| crystal | space group | system | functional | energy of occupied surface states above the valence band maximum [eV] | average surface stress (f_xx + f_yy)/2 (positive in tension) [N/m] |
|---|---|---|---|---|---|
| double perovskite Ba2MnMoO6 | Fm-3m | (110) surface, ending in 2 O over Ba2MnMoO2 | r²SCAN+U | 0.42 | 0.8 |